First-principles data

With r²SCAN, we obtain for CoPb in Pm-3m, no. 221 a unit cell volume of 35.61 Å³ and a number of atoms in the cell of 2.

Calculations on CoNi$_4$Ag$_3$ in Cmmm, no. 65 with PBEsol yield a volume of the conventional unit cell of 204.0 Å³ and a number of atoms in the cell of 16.